Calculated properties

Within r2SCAN, tetragonal Hf₄Ru₅In (P4/mmm, tetragonal) is found to have a plasma frequency ω_p of 3.93 eV, a root mean square (RMS) electron velocity on the Fermi surface of 7.10 ×10⁵ m/s, a ρ_0λ product of 23.8 ×10⁻¹⁶ Ω m², a lowest plasma frequency ω_p of 3.12 eV, a largest intraband plasma frequency of 4.28 eV and a ρ_0λ along the best axis of 20.6 ×10⁻¹⁶ Ω m².

Within r2SCAN, Ca4MgPd3 (I4/mcm) is found to have a plasma frequency ω_p of 2.92 eV, a root mean square (RMS) electron velocity on the Fermi surface of 4.31 ×10⁵ m/s, a ρ_0λ product of 27.5 ×10⁻¹⁶ Ω m², a lowest plasma frequency ω_p of 2.87 eV, a largest intraband plasma frequency of 3.02 eV and a ρ_0λ along the best axis of 25.1 ×10⁻¹⁶ Ω m².

Within r2SCAN+rVV10, orthorhombic BaCrSe₃ (C222₁, orthorhombic) is found to have a plasma frequency ω_p of 1.38 eV, a root mean square (RMS) electron velocity on the Fermi surface of 1.86 ×10⁵ m/s, a ρ_0λ product of 53.2 ×10⁻¹⁶ Ω m², a lowest plasma frequency ω_p of 0.74 eV, a largest intraband plasma frequency of 1.86 eV and a ρ_0λ along the best axis of 33.0 ×10⁻¹⁶ Ω m².

Within r2SCAN, tetragonal ScFeGe (P4/nmm, tetragonal) is found to have a plasma frequency ω_p of 2.23 eV, a root mean square (RMS) electron velocity on the Fermi surface of 2.41 ×10⁵ m/s, a ρ_0λ product of 26.1 ×10⁻¹⁶ Ω m², a lowest plasma frequency ω_p of 0.88 eV, a largest intraband plasma frequency of 2.66 eV and a ρ_0λ along the best axis of 18.3 ×10⁻¹⁶ Ω m².

Within r2SCAN+rVV10, trigonal CaZn₂BiSb (P3m1, trigonal) is found to have a plasma frequency ω_p of 0.71 eV, a root mean square (RMS) electron velocity on the Fermi surface of 4.50 ×10⁵ m/s, a ρ_0λ product of 499 ×10⁻¹⁶ Ω m², a lowest plasma frequency ω_p of 0.34 eV, a largest intraband plasma frequency of 0.84 eV and a ρ_0λ along the best axis of 381 ×10⁻¹⁶ Ω m².

Hf2RhCu (P4/mmm) was studied in r2SCAN, where its plasma frequency ω_p equals 5.15 eV, its root mean square (RMS) electron velocity on the Fermi surface equals 4.18 ×10⁵ m/s, its ρ_0λ product equals 8.37 ×10⁻¹⁶ Ω m², its lowest plasma frequency ω_p equals 4.26 eV, its largest intraband plasma frequency equals 5.54 eV and its ρ_0λ along the best axis equals 7.32 ×10⁻¹⁶ Ω m².

Within r2SCAN, monoclinic YAg₅ (C2/m, monoclinic) is found to have a plasma frequency ω_p of 5.24 eV, a root mean square (RMS) electron velocity on the Fermi surface of 6.89 ×10⁵ m/s, a ρ_0λ product of 13.1 ×10⁻¹⁶ Ω m², a lowest plasma frequency ω_p of 4.73 eV, a largest intraband plasma frequency of 5.81 eV and a ρ_0λ along the best axis of 11.1 ×10⁻¹⁶ Ω m².

hexagonal ZrZn₂ (P6/mmm, hexagonal) was studied in r2SCAN, where its plasma frequency ω_p equals 4.44 eV, its root mean square (RMS) electron velocity on the Fermi surface equals 4.23 ×10⁵ m/s, its ρ_0λ product equals 11.3 ×10⁻¹⁶ Ω m², its lowest plasma frequency ω_p equals 4.27 eV, its largest intraband plasma frequency equals 4.75 eV and its ρ_0λ along the best axis equals 9.77 ×10⁻¹⁶ Ω m².

Within r2SCAN, La2VN3 (Immm) is found to have a plasma frequency ω_p of 1.58 eV, a root mean square (RMS) electron velocity on the Fermi surface of 3.15 ×10⁵ m/s, a ρ_0λ product of 66.7 ×10⁻¹⁶ Ω m², a lowest plasma frequency ω_p of 0.74 eV, a largest intraband plasma frequency of 2.37 eV and a ρ_0λ along the best axis of 32.2 ×10⁻¹⁶ Ω m².

Within r2SCAN, tetragonal Ti₂Ni₂Ga (P4₂/mnm, tetragonal) is found to have a plasma frequency ω_p of 3.08 eV, a root mean square (RMS) electron velocity on the Fermi surface of 2.75 ×10⁵ m/s, a ρ_0λ product of 15.0 ×10⁻¹⁶ Ω m², a lowest plasma frequency ω_p of 2.22 eV, a largest intraband plasma frequency of 4.31 eV and a ρ_0λ along the best axis of 8.02 ×10⁻¹⁶ Ω m².

hexagonal ScZrCS (P6̄m2, hexagonal) was studied in r2SCAN, where its plasma frequency ω_p equals 3.45 eV, its root mean square (RMS) electron velocity on the Fermi surface equals 3.83 ×10⁵ m/s, its ρ_0λ product equals 16.5 ×10⁻¹⁶ Ω m², its lowest plasma frequency ω_p equals 1.32 eV, its largest intraband plasma frequency equals 4.12 eV and its ρ_0λ along the best axis equals 11.8 ×10⁻¹⁶ Ω m².

Within r2SCAN, orthorhombic phosphorus (P) (Imma, orthorhombic) is found to have a plasma frequency ω_p of 4.09 eV, a root mean square (RMS) electron velocity on the Fermi surface of 11.8 ×10⁵ m/s, a ρ_0λ product of 37.5 ×10⁻¹⁶ Ω m², a lowest plasma frequency ω_p of 2.15 eV, a largest intraband plasma frequency of 5.93 eV and a ρ_0λ along the best axis of 19.4 ×10⁻¹⁶ Ω m².

Within r2SCAN, ScMnRhPd (F-43m) is found to have a plasma frequency ω_p of 4.55 eV, a root mean square (RMS) electron velocity on the Fermi surface of 5.56 ×10⁵ m/s, a ρ_0λ product of 14.3 ×10⁻¹⁶ Ω m² and a spin polarization of the current of -18 %.

Within r2SCAN, hexagonal BaCa₃Ir (P6₃/mmc, hexagonal) is found to have a plasma frequency ω_p of 2.27 eV, a root mean square (RMS) electron velocity on the Fermi surface of 3.74 ×10⁵ m/s, a ρ_0λ product of 39.6 ×10⁻¹⁶ Ω m², a lowest plasma frequency ω_p of 1.83 eV, a largest intraband plasma frequency of 2.95 eV and a ρ_0λ along the best axis of 24.1 ×10⁻¹⁶ Ω m².

Within r2SCAN, orthorhombic Gd₄Zn₃Si₅ (Pmm2, orthorhombic) is found to have a plasma frequency ω_p of 2.69 eV, a root mean square (RMS) electron velocity on the Fermi surface of 4.56 ×10⁵ m/s, a ρ_0λ product of 34.4 ×10⁻¹⁶ Ω m², a lowest plasma frequency ω_p of 2.45 eV, a largest intraband plasma frequency of 2.90 eV and a ρ_0λ along the best axis of 31.2 ×10⁻¹⁶ Ω m².

Within r2SCAN, tetragonal Mg₃Pd₁₂Cu (P4/mmm, tetragonal) is found to have a plasma frequency ω_p of 5.11 eV, a root mean square (RMS) electron velocity on the Fermi surface of 3.89 ×10⁵ m/s, a ρ_0λ product of 9.31 ×10⁻¹⁶ Ω m², a lowest plasma frequency ω_p of 4.89 eV, a largest intraband plasma frequency of 5.21 eV and a ρ_0λ along the best axis of 8.90 ×10⁻¹⁶ Ω m².